Computed values

[HSE06] MgCu2SiSSe3 [Cm], +1.6% biaxial strain in the (001) plane: distance from copper to the furthest atom in its first coordination sphere = 2.461 angstrom, relative change in the (001) interplanar spacing = -2.100 %